{"formula": "As₃N₅", "sg": "No. 15", "xc": "HSE06", "unit cell volume [Å³]": 485.6, "number of atoms in the cell": 32}